Crystal	Symmetry	Functional	AMSET-calculated hole mobility μ_h at 600 K [cm²/Vs]	AMSET thermopower at 600 K for 10¹⁹ cm⁻³ hole doping [μV K⁻¹]	Hole mobility μ_h at 600 K along the second-highest-mobility axis (AMSET) [cm²/Vs]	Polar optical phonon scattering rate of holes in the pure crystal at 600 K [per ps]	POP share of the total hole scattering rate at 600 K (pure crystal) [%]	p-type conductivity at p = 10¹⁹ cm⁻³ and 600 K (AMSET) [S/cm]
Rb2GaAlSn4	P21	AMSET without the carriers' screening of phonons (r²SCAN's bands fitted to HSE06's, with spin-orbit coupling)	88	420	60	24.3	74	111